At the r²SCAN level, zirconium orthosilicate (ZrSiO4) [I4_1/amd, #141] shows an energy gain on self-trapping of an excess electron of 0.57 eV.